Compound; Symmetry; System; Functional; Remark; Result
Ni2HfGeO6; R3; -; r2SCAN+U; -; "Vzz(Hf) 4.00 ×10²¹ V/m²; EFG asymmetry parameter η at the Hf site 0.00; magnitude of CQ(Hf) 326 MHz; highest Hf NQR frequency 69.8 MHz; Vzz(Ge) 1.44 ×10²¹ V/m²; EFG asymmetry parameter η at the Ge site 0.00"
α-NaFeO2-type SrHfN2; -; native nitrogen interstitial (N_i); r2SCAN with HSE06 band edges; further charges may be stable; "ZPL energy for hole capture by the -1 charge state 0.84 eV; Franck–Condon shift for hole capture at charge -1 0.65 eV"
C12H10N2; Pc; -; r2SCAN+rVV10 shifted to the HSE06 gap; -; "refractive index at 589 nm at 55° to the c axis 1.65; refractive index along the b axis at 589 nm 1.86; index of refraction at 27° to the a-axis for a wavelength of 589 nm 2.53"
amorphous germanium-tellurium-selenium (26 at.% Ge, 67 at.% Te and 7 at.% Se); -; -; r2SCAN+rVV10; a learned potential made the glass; "mass density ρm 5.360 g cm⁻³; E 19.749 GPa; CN_avg 2.607; avg. bond length 2.659 Å; formation energy per atom 0.037 eV atom⁻¹"
La2Rh12Si7; P-6; -; DFT-r2SCAN; -; "hyperbolic window width 0.00 eV; average imaginary part of the interband relative permittivity (800–2500 nm) 41"
Ni(001) on CuAlO2(01−12) (delafossite structure); -; -; r2SCAN+rVV10 with HSE06 band edges; -; Ec − EF at the interface 1.88 eV
HfTiMnCo; P4mm; -; DFT-r2SCAN; -; "C11 335 GPa; C12 81.7 GPa; C13 86.0 GPa; C33 334 GPa; C44 64.6 GPa; C66 73.5 GPa"
CuGa2Se3Cl; Cm; -; r2SCAN+rVV10; -; "Vzz(Cu) 1.90 ×10²¹ V/m²; EFG asymmetry parameter η at the Cu site 0.90; magnitude of CQ(Cu) 10.1 MHz; highest Cu NQR frequency 5.69 MHz; Vzz(Cl) 15.9 ×10²¹ V/m²; EFG asymmetry parameter η at the Cl site 0.58"
amorphous indium-germanium-tellurium-selenium (8 at.% In, 13 at.% Ge, 20 at.% Te and 59 at.% Se); -; -; r2SCAN with HSE06's shift; a learned potential made the glass; refractive index n at λ = 1550 nm 3.071
Li6YLuAs4; C2/m; -; DFT-r2SCAN; -; V/N 17.1 Å³/atom
Cs4RbZn3F12; Im-3m; -; DFT-HSE06; -; computed VBM–CBM gap 0.00 eV
Bi2MnFeO6; P1; -; DFT-HSE06; -; "size of the largest magnetic moment inside any iron atomic sphere 3.94 Bohr magnetons; size of the largest magnetic moment inside any manganese atomic sphere 3.30 Bohr magnetons; size of the largest magnetic moment inside any oxygen atomic sphere 0.11 Bohr magnetons"